First-principles data

Formula	Space group	Functional	Result
BaMg₂PtGe (barium magnesium platinum germanide)	No. 107	DFT-r2SCAN	main component Vzz of the EFG tensor at Ba 10.8 ×10²¹ V/m²; asymmetry parameter η of the Ba EFG tensor 0.00; modulus of the barium nuclear quadrupole coupling e²Qq/h 61.6 MHz; highest ν_NQR(Ba) 30.8 MHz; main component Vzz of the EFG tensor at Mg 0.86 ×10²¹ V/m²; asymmetry parameter η of the Mg EFG tensor 0.45
Zr-Pd-Zn compound ZrPd₂Zn₂	No. 12	DFT-r2SCAN	main component Vzz of the EFG tensor at Zr 9.59 ×10²¹ V/m²; asymmetry parameter η of the Zr EFG tensor 0.38; modulus of the zirconium nuclear quadrupole coupling e²Qq/h 40.8 MHz; highest ν_NQR(Zr) 11.9 MHz; main component Vzz of the EFG tensor at Pd -4.31 ×10²¹ V/m²; asymmetry parameter η of the Pd EFG tensor 0.25
LiInSnSe₄ (lithium indium tin selenide)	No. 82	r2SCAN+rVV10	main component Vzz of the EFG tensor at Li 0.02 ×10²¹ V/m²; asymmetry parameter η of the Li EFG tensor 0.00; modulus of the lithium nuclear quadrupole coupling e²Qq/h 0.019 MHz; highest ν_NQR(Li) 0.010 MHz; main component Vzz of the EFG tensor at In 0.165 ×10²¹ V/m²; asymmetry parameter η of the In EFG tensor 0.00
Sr₃Fe₂TeO₉	No. 165	r2SCAN+U	main component Vzz of the EFG tensor at Fe 2.08 ×10²¹ V/m²; asymmetry parameter η of the Fe EFG tensor 0.00; main component Vzz of the EFG tensor at Te 0.65 ×10²¹ V/m²; asymmetry parameter η of the Te EFG tensor 0.00
Bi2MgSnO6	P21/c	DFT-r2SCAN	main component Vzz of the EFG tensor at Bi -13.1 ×10²¹ V/m²; asymmetry parameter η of the Bi EFG tensor 0.53; modulus of the bismuth nuclear quadrupole coupling e²Qq/h 134 MHz; highest ν_NQR(Bi) 21.8 MHz; main component Vzz of the EFG tensor at Mg 0.40 ×10²¹ V/m²; asymmetry parameter η of the Mg EFG tensor 0.89
Ag₃F (silver fluoride)	No. 11	DFT-r2SCAN	main component Vzz of the EFG tensor at F 4.91 ×10²¹ V/m²; asymmetry parameter η of the F EFG tensor 0.58
C₁₂H₁₄Cl₂	No. 14	r2SCAN+rVV10	main component Vzz of the EFG tensor at Cl 33.1 ×10²¹ V/m²; asymmetry parameter η of the Cl EFG tensor 0.15; modulus of the chlorine nuclear quadrupole coupling e²Qq/h 65.4 MHz; highest ν_NQR(Cl) 32.8 MHz
Sr2Au2Zn	C2/m	DFT-r2SCAN	main component Vzz of the EFG tensor at Zn 2.79 ×10²¹ V/m²; asymmetry parameter η of the Zn EFG tensor 0.65; modulus of the zinc nuclear quadrupole coupling e²Qq/h 8.23 MHz; highest ν_NQR(Zn) 2.31 MHz